DFT results

crystal; space group; system; method; calculated band gap [eV]
InGaSSe; Cm; sheet, 3 layers; r2SCAN+D3(BJ); 1.8